1. triclinic GaBiSb2Se6 (P1), superlattice, 1/1 stacking: MACE-MPA-0 (machine-learned potential) bulk modulus 13 GPa
2. L12 Ag3In, (001)-plane biaxial strain: -1.5%, cell clamped out of plane: r2SCAN meta-GGA (remark: doubtful) DOS within ~0.2 eV of E_F 0.280 states/eV per atom, elastic strain energy 4.690 meV atom⁻¹
3. HgCdO2 (R-3m): G₀W₀@r2SCAN (with r2SCAN's spin-orbit coupling added) calculated lowest direct energy gap at the G0W0 level including spin–orbit interaction 2.06 eV, calculated direct QP gap minus fundamental QP gap (G_0W_0, SOC included) 0.00 eV
4. tetragonal Ga2AsN (P-4m2): DFT-LDA ΔH_mix relative to GaAs (F-43m) and GaN (F-43m) 310.5 meV atom⁻¹
5. π-yttrium orthoborate: HSE06 hybrid DFT ΔH_f -3.27 eV per atom
6. monoclinic Sc2BrCl2 (C2/m): r2SCAN+rVV10 density ρ 3.43 g/cc, signed distance to the hull of all other phases (positive above) 21 meV atom⁻¹, cohesive energy (E_coh) 4.42 eV per atom
7. triclinic dysprosium metaborate (P1): r2SCAN+rVV10 bulk modulus 63 GPa
8. monoclinic hafnium titanate (C2/m), uniaxial strain ε = +3% along [010]: DFT (PBEsol) atomic volume 12.7 Å^3/atom
9. cubic KLi2LaF6 (Fm-3m): HSE06 hybrid DFT calculated smallest valence-to-conduction band separation at the same k-point 8.27 eV, density ρ 4.58 g/cc, signed distance to the hull of all other phases (positive above) 118 meV atom⁻¹
10. monoclinic Tl4CaBr6 (C2/m): r2SCAN+rVV10 ΔH_f -1.29 eV per atom
11. orthorhombic barium hafnium sulfide (Pnma): r2SCAN meta-GGA atomic volume 24.5 Å^3/atom
12. Ti2Te2P, freestanding sheet, bilayer, 180° twist, Te on top of Te: LDA (VWN) DOS within ~0.2 eV of E_F 0.477 states/eV per atom
13. tetragonal LiBa2NiO4 (I-4): r2SCAN+U first-step weight loss due to O2 release 2.0 %
14. hexagonal barium cobaltate, element: Co: PBEsol+U+V (U and V by linear response) PBEsol+U+V band gap 1.74 eV
15. rocksalt zirconium(III) nitride: DFT-LDA (remark: without LO-TO splitting) ω_max(Γ) 513 1/cm
16. orthorhombic cobaltous iodide (Pmc21): r2SCAN+rVV10 magnetic moment 0.00 Bohr magnetons per atom